Q: What does r²SCAN+U give for Bi2CoAlO6 (space group R3)?
A: The vibrational frequency with the highest IR intensity is 401 cm^-1, the band strength A of the most intense IR absorption is 1775 km/mol, the total integrated IR intensity is 10375 km/mol and the frequency of the highest polar LO mode is 719 cm^-1.

Task: estimate the r2SCAN result for orthorhombic VCa2O4Cl (space group Pbcm, No. 57).
Answer: vibrational frequency with the highest IR intensity 825 cm^-1, band strength A of the most intense IR absorption 1071 km/mol, total integrated IR intensity 4826 km/mol and frequency of the highest polar LO mode 938 cm^-1

Q: What does r²SCAN and HSE06 give for monoclinic CuCaGe2O6 (space group C2/c, No. 15)?
A: The vibrational frequency with the highest IR intensity is 750 cm^-1, the band strength A of the most intense IR absorption is 1118 km/mol, the total integrated IR intensity is 5948 km/mol and the frequency of the highest polar LO mode is 873 cm^-1.

Q: What does r2SCAN give for chalcopyrite AlAgS2 (space group I-42d, No. 122)?
A: The vibrational frequency with the highest IR intensity is 441 cm^-1, the band strength A of the most intense IR absorption is 564 km/mol, the total integrated IR intensity is 1471 km/mol and the frequency of the highest polar LO mode is 492 cm^-1.